Simulation summary

DFT (LDA) gives MoRhCu intermetallic (space group Imm2) a volume of the conventional unit cell (Z = 2) of 78.70 Å³.